Calculated properties

[DFT-PBEsol] CsLi2P (cesium lithium phosphide) (space group #59): bulk modulus = 22 GPa
[DFT-r2SCAN] Rb2CuZnF6 (rubidium copper zinc fluoride) (space group #139): energy above hull = 10 meV/atom, cohesive energy = 3.80 eV/atom, density = 4.86 g/cm³
[r2SCAN+rVV10] Pnma NiSi(011) on P21/m V2O5(001): shortest distance across = 1.62 Å, interface dipole = -2.40 eV
[r2SCAN+rVV10] La2YTe4 (space group I-42d): states at the Fermi level = 0.80 per eV per atom